Q: What does MS0 give for SnSSe (#36) (remark: doubtful: it includes the strain energy of another functional's geometry)?
A: The energy relative to the Pmn21 order is 8.926 meV/atom.